Formula  Space group  Functional  Result
ZrMn6Sn6  P6/mmm  r2SCAN meta-GGA  Mn-projected spin moment magnitude from a calculation with spin-orbit coupling 3.60 μ_B
Cs2WBrF6  C2/m  r²SCAN+U  W-projected spin moment magnitude from a calculation with spin-orbit coupling 0.43 μ_B; total spin mag. moment incl. SO coupling 0.97 μB per formula unit